{"compound": "hexagonal lithium holmium germanide (LiHoGe)", "space_group": "P-62m, #189", "method": "DFT (r2SCAN)", "remark": "4f moments left out", "net moment per formula unit [μB]": 0.00}
{"compound": "orthorhombic gadolinium iron boride (Gd2FeB4)", "space_group": "Ibam, #72", "method": "PBE+U", "remark": "another spin order may be lower", "net moment per formula unit [μB]": 15.97}
{"compound": "tetragonal Ag2Se (silver selenide)", "space_group": "P4212, #90", "method": "DFT (r2SCAN)", "magnetic moment [μB/formula unit]": 0.00}
{"compound": "hexagonal U5Ge3C", "space_group": "P63/mcm, #193", "method": "DFT (r2SCAN)", "remark": "the magnetic order is undecided", "net magnetic moment [μB per formula unit]": 13.96}